At the r2SCAN+U level, Ca4CrV3O12 (P-1, triclinic) shows a unit cell volume (20 atoms) of 213.8 Å³ and a volume per atom of 10.69 Å³.

According to r2SCAN, V2Fe21B6 (Fm-3m, cubic) has a unit cell volume (116 atoms) of 1209 Å³.

At the PBEsol level, IrS2 (Pa-3) shows a unit cell volume (12 atoms) of 182.5 Å³.

According to r2SCAN, VC (vanadium carbide) (P-6m2, hexagonal) has a unit cell volume (2 atoms) of 18.59 Å³.

At the r2SCAN level, ScPd6Au5 (Immm, orthorhombic) shows a unit cell volume (Z = 2) of 389.8 Å³.

At the PET-OMAD-S (machine-learned potential) level, MgZn5S5Se (Cm, monoclinic) shows a unit cell volume (24 atoms) of 485.8 Å³ and a volume per atom of 20.24 Å³.

According to PBEsol, Cu3POSe3 (Cm, monoclinic) has a unit cell volume of 291.7 Å³ and a number of atoms in the cell of 16.

At the r2SCAN+rVV10 level, HgThMoSe6 (P1, triclinic) shows a unit cell volume (72 atoms) of 1971 Å³ and a volume per atom of 27.38 Å³.

According to MACE-MPA-0 (machine-learned potential), LaCuO2 (Pmma, orthorhombic) has a unit cell volume of 131.8 Å³ and a number of formula units Z of 2.

At the r2SCAN level, ZrNbWN3 (P-3m1, trigonal) shows a unit cell volume of 130.6 Å³ and a number of formula units Z of 2.

According to HSE06, RuIrGe2 (Pmc21) has a unit cell volume of 117.4 Å³, a number of atoms in the cell of 8 and a volume per atom of 14.67 Å³.

According to OFR2, MgYCu (P-62m, hexagonal) has a unit cell volume of 186.6 Å³, a number of atoms in the cell of 9 and a volume per atom of 20.73 Å³.

At the r2SCAN level, β-BBO shows a unit cell volume (hexagonal axes) of 1739 Å³ and a number of atoms in the cell of 126.

According to MACE-MPA-0 (machine-learned potential), Ru2Ga3 (I4/mmm, tetragonal) has a unit cell volume (Z = 2) of 142.5 Å³.

At the rVV10 level, PdS (P63/mmc) shows a unit cell volume (4 atoms) of 68.36 Å³.

At the r2SCAN level, Sr6S5 (C2/m, monoclinic) shows a unit cell volume (Z = 2) of 662.5 Å³.

According to SevenNet-l3i5 (machine-learned potential), EuGeSb2 (P3m1) (remark: doubtful: it relaxed to a cell whose proportions differ from the given one's by over 8%) has a unit cell volume (Z = 1) of 149.6 Å³ and a volume per atom of 37.40 Å³.

According to r2SCAN, RhNi2Si3 (P4/mmm, tetragonal) has a unit cell volume of 69.53 Å³ and a number of atoms in the cell of 6.

According to HISS, Al3NAs2 (Imm2) has a unit cell volume of 210.5 Å³ and a number of formula units Z of 2.

At the HSE06+D3 level, Ba2ZnSi2O7 (C2/c, monoclinic) shows a unit cell volume (48 atoms) of 695.5 Å³.

According to MACE-MPA-0 (machine-learned potential), Ti2Nb4Mo8AlAg (C2/m) has a unit cell volume (32 atoms) of 530.4 Å³ and a volume per atom of 16.58 Å³.

At the PBEsol level, NaAuH2O2 (Pm, monoclinic) shows a unit cell volume of 65.04 Å³ and a number of atoms in the cell of 6.

According to r2SCAN, rhombohedral LaGaO3 (R-3c) has a unit cell volume (hexagonal axes, Z = 6) of 353.7 Å³ and a volume per atom of 11.79 Å³.

At the PBEsol level, GaAs (P2/m) shows a unit cell volume (Z = 1) of 36.48 Å³ and a volume per atom of 18.24 Å³.

At the r2SCAN0 level, Rb3ReO5 (P3121) shows a unit cell volume of 516.8 Å³, a number of formula units Z of 3 and a volume per atom of 19.14 Å³.

At the r2SCAN+rVV10 level, La2FeTe4 (P-1, triclinic) shows a unit cell volume (14 atoms) of 423.8 Å³.

At the PBE level, FeCl3 (ferric chloride) (R-3, rhombohedral) shows a unit cell volume (hexagonal axes) of 665.0 Å³ and a number of atoms in the cell of 24.

At the PBEsol level, Y2Zr2PbSb (Imma) shows a unit cell volume (Z = 4) of 606.9 Å³.

At the r2SCAN level, K2HfTeO6 (Fm-3m, cubic) shows a unit cell volume of 513.5 Å³, a number of formula units Z of 4 and a volume per atom of 12.84 Å³.

At the PBEsol level, Al2Se2Te (Immm) shows a unit cell volume (Z = 2) of 235.6 Å³.

According to SevenNet-0 (machine-learned potential), Cu2InAlO4 (C2/m, monoclinic) has a unit cell volume of 196.2 Å³ and a number of atoms in the cell of 16.

According to PET-MAD-S 1.6 (machine-learned potential), KInS (Cmcm) has a unit cell volume of 352.4 Å³ and a number of formula units Z of 4.